Simulation summary

crystal  space group  observed  functional  remark  ΔE_f [eV/atom]
Cr5Cu  P4/mmm  -  PBEsol  -  0.2
Y4N  C2/c  -  r²SCAN  -  -0.6
Mo2Co3Rh3  Pm  -  r²SCAN  -  -0.1
MgCu2  P63/mmc  MgCu2 (cubic, Fd-3m): formation enthalpy = -35.1 kJ/mol (298 K)  r²SCAN  -  -0.1
HoCuGe  P63/mmc  -  r²SCAN  -  -0.8
ZrRuCoSi2  I-4m2  -  HSE06  -  -0.8
Ca2Bi2TiTa2O12  P1  -  r²SCAN  -  -2.8
IrCu3  P4/nmm  -  r²SCAN  -  0.0
ZrPd2NiSi4  Pm  -  MACE-MPA-0 (machine-learned potential)  -  -0.5
MgCdZnHgTe4  Pmm2  -  PET-OMAD-S (machine-learned potential)  -  -0.4
AuInGa3  P21/m  -  r²SCAN  -  0.0
MgCdHgZnSe4  Pm  -  WC  doubtful: it includes the strain energy of another functional's geometry  -0.7
KPbBi  Imm2  -  r2SCAN+rVV10  -  -0.4
ThOI  R-3m  -  r2SCAN+rVV10  -  -2.7
TaRhAu2  I-4m2  -  r²SCAN  -  -0.2
TaI2Br5  I4mm  -  r2SCAN+rVV10  -  -0.7